r²SCAN run on Tb11Ni4In9 (space group Cmmm) finished: number of electrons in occupied 5p states per In atom = 2.3, DOS-weighted average of E − EF over occupied In 5p states = -2.20 eV
PET-OMat-S (machine-learned potential) run on corundum vanadium(III) oxide (space group R-3c), (11-20)-plane biaxial strain: -1% (remark: doubtful: it relaxed to a cell whose proportions differ from the given one's by over 8%) finished: elastic strain energy = 1.799 meV per atom, ⟨σ∥⟩ (tension positive) = -2.710 GPa
r2SCAN with HSE06 band edges run on Au2(Se2O5)(SeO3)2 (space group C2/c), oxygen vacancy, frac. coords [0.13, 0.05, 0.75], Wyckoff symbol 8f (remark: further charges may be stable) finished: unpaired electron count at charge +2 = 0.00, unpaired electron count at charge +1 = 1, unpaired electron count at charge 0 = 0.00
LC-ωPBE run on Zn4AlGaO7 (space group P63/mmc), (0001) biaxial strain, ε∥ = +3%, ε⊥ = 0 finished: computed smallest direct gap = 8.536 eV
r2SCAN+rVV10 run on MgGa2Te4 (space group R-3m), for T = 600 K finished: lattice thermal conductivity κL in the a direction = 2.6 W/(m·K), κL,b = 2.6 W/(m·K), lattice part of the thermal conductivity along c = 0.67 W/(m·K)
PBEsol run on InAl3P4 (space group P-4m2), at 0.5 GPa finished: lowest optical-branch frequency at the BZ center (negative for an imaginary mode) = 73.13 1/cm, lattice thermal conductivity (κxx + κyy + κzz)/3 at 300 K = 28.34 W/(m·K), in-plane (⊥ c) lattice thermal conductivity at 300 K = 33.87 W/(m·K), κL along the c axis at 300 K = 17.27 W/(m·K), isotropic average of the lattice thermal conductivity tensor at 300 K in the absence of isotopic disorder = 28.38 W/(m·K)
HSE06 run on BiScO4 (space group P21212) finished: volume per atom = 12.5 Å^3/atom
r2SCAN+rVV10 run on Li4MnSn2Se7 (space group Cc) finished: hole effective mass along the b axis = 2.0 m0, effective hole mass along a direction tilted 15° from the normal to the b–c plane = 2.6 m0, mh at 15° to [001] = 6.0 m0
r2SCAN+U run on Ca2AgNi2V2O8(AsO4) (space group Ibca) finished: E_form = -2.17 eV/atom
r²SCAN run on LaRhIn3 (space group Pnma) finished: zz component of the La electric-field-gradient tensor in its principal axis system = 9.82 ×10²¹ V/m², electric field gradient asymmetry η at the lanthanum nucleus = 0.78, absolute value of eQV_zz/h at the lanthanum nucleus = 48.9 MHz, La NQR frequency ν_NQR (highest line) = 9.80 MHz, zz component of the Rh electric-field-gradient tensor in its principal axis system = 1.65 ×10²¹ V/m², electric field gradient asymmetry η at the rhodium nucleus = 0.23
HSE06 run on K2NaAgAl4S8 (space group P212121) finished: computed band gap Eg = 3.73 eV
r²SCAN run on LaPd6Sn4 (space group P-6m2) finished: intensity reflection coefficient at 450 nm = 46 %, intensity reflection coefficient at 550 nm = 52 %, intensity reflection coefficient at 633 nm = 52 %, intensity reflection coefficient at 650 nm = 51 %
r2SCAN+rVV10 shifted to the HSE06 gap run on C15H9BF2O3 (space group P-1) finished: computed E_onset − Eg = 0.34 eV, lowest photon energy with direct absorption coefficient α_dir ≥ 10 μm⁻¹ = 2.93 eV, α_dir(589 nm) = 0.00 per μm, ideal solar cell efficiency η (thickness L = 0.5 μm, direct absorption) = 5.7 %
HSE06 run on Cd4SbAsBr2 (space group I-4) finished: computed smallest direct gap = 1.374 eV
r²SCAN run on Sr4Hf3SnO12 (space group P-1) finished: average atomic basin volume of strontium from Bader analysis = 16.2 Å³, average atomic basin volume of hafnium from Bader analysis = 9.7 Å³, average atomic basin volume of tin from Bader analysis = 9.7 Å³, average atomic basin volume of oxygen from Bader analysis = 13.9 Å³
HSE06 run on magnesium chloride, 2D sheet finished: EA = 1.74 eV
r²SCAN run on Sc6Ir12Ga2Al3Sn (space group P4/mmm) finished: bulk modulus = 209 GPa
r2SCANh run on tin tungstate (space group Ama2) finished: computed Eg^dir = 2.25 eV, computed SOC-corrected band gap = 1.85 eV, density = 7.41 g/cm3, energy relative to the most stable decomposition products = 67 meV per atom; vs experimental value: SnWO4 (β, P213): optical gap 2.91 eV (powder, microcubes)
r²SCAN run on ScRhIrGa (space group F-43m) finished: single-crystal elastic constant C11 = 310 GPa, single-crystal elastic constant C12 = 140 GPa, single-crystal elastic constant C44 = 103 GPa
r²SCAN run on La2Pt2SbP (space group P3m1) finished: plasma energy = 2.36 eV, root-mean-square Fermi velocity = 3.83 ×10⁵ m/s, product of electrical resistivity ρ and carrier mean free path λ = 36.2 ×10⁻¹⁶ Ω m², lowest Drude plasma frequency = 1.21 eV, largest principal value of ωp = 2.76 eV, resistivity scaling figure of merit ρλ for the best axis = 27.8 ×10⁻¹⁶ Ω m²
r²SCAN run on Sc4Mo2Si3C3 (space group C2/c) finished: average atomic basin volume of scandium from Bader analysis = 10.2 Å³, average atomic basin volume of molybdenum from Bader analysis = 14.0 Å³, average atomic basin volume of silicon from Bader analysis = 22.1 Å³, average atomic basin volume of carbon from Bader analysis = 13.4 Å³
r2SCAN+rVV10 with HSE06 band edges run on zircon-type YVO4(110)/cubic ScN(100) junction finished: VBO (YVO4 − ScN) = -3.97 eV, CBO (YVO4 − ScN) = -0.438 eV
r2SCAN+rVV10 run on Pd(O2)F2 (space group P-1) finished: hole effective mass mh* at 7° to the [01−1] axis = 3.1 m0, hole effective mass mh* at 19° to the [1−1−1] axis = 5.2 m0, valence-band hole effective mass at an angle of 23° to a = 18 m0
r²SCAN run on GaAlPSb (space group P-4m2), at 4.5 GPa finished: unit-cell parameter a = 4.025 Å, lattice parameter c = 11.42 Å, density = 4.480 g/cm3, average nearest-neighbour interatomic distance = 2.422 Å, shortest bond length from Sb to its first coordination sphere = 2.556 Å, longest center-to-vertex distance in the Sb coordination polyhedron = 2.572 Å